Simulation summary

When Sc₈As₃Se₄S [R3̄m, #166] is calculated with r²SCAN, the energy above the ground-state hull is 18 meV per atom, the cohesive energy per atom is 5.18 eV/atom, the density of states at the Fermi energy is 0.44 per eV per atom, the bare Sommerfeld coefficient is 16.5 mJ/(mol K²) and the density is 4.80 g cm⁻³.
When BaMgPdAu [R3m] is calculated with r²SCAN, the energy above the ground-state hull is 82 meV per atom, the cohesive energy per atom is 3.49 eV/atom, the density of states at the Fermi energy is 0.28 per eV per atom, the bare Sommerfeld coefficient is 2.68 mJ/(mol K²), the density is 7.41 g cm⁻³ and the formation energy per atom including spin-orbit coupling is -0.670 eV/atom.